compound; symmetry; theory; R at λ = 450 nm [%]; R at λ = 550 nm [%]; R at λ = 633 nm [%]; R at λ = 650 nm [%]
CuSb2; P-3m1; r2SCAN+rVV10; 76; 80; 80; 80
Ag2Mg4Ba3; C2/m; DFT (r2SCAN); 53; 63; 67; 67
SrHfZn4; P6/mmm; DFT (r2SCAN); 54; 51; 51; 51
GaRh2YCa; Imm2; DFT (r2SCAN); 46; 45; 51; 51
Hf4SnC2Bi; P-6m2; DFT (r2SCAN); 48; 48; 52; 53
PtNb3Ta4; P4/mmm; DFT (r2SCAN); 56; 61; 62; 62
SnNi2Zr2; Cmmm; DFT (r2SCAN); 51; 52; 50; 49
Pt2PdSc5; Pbam; DFT (r2SCAN); 35; 47; 52; 53
Au2Co2Zr5; Cmce; DFT (r2SCAN); 56; 55; 57; 58
Pt4Pd2Y2B; I4/mmm; DFT (r2SCAN); 58; 53; 52; 51
Sn2PbSe3; P-3m1; r2SCAN+rVV10; 64; 59; 58; 58
WTa; Cmme; DFT (r2SCAN); 52; 54; 57; 58
ZnNi3Y3; Cmcm; DFT (r2SCAN); 54; 54; 54; 54
Sn12Ni4Ca; Im-3; DFT (r2SCAN); 66; 66; 67; 66
Rh2Ca2Sr3; C2/m; DFT (r2SCAN); 49; 49; 54; 55
VCrFeGe; F-43m; DFT (r2SCAN); 59; 60; 56; 55